Computed values

According to r2SCAN, yttrium scandium phosphide (Y₂ScP₃) (No. 164) has a volume per atom of 21.5 Å³ per atom. According to r2SCAN, ZnBe4S5 (Imm2) has a volume per atom of 15.4 Å³ per atom.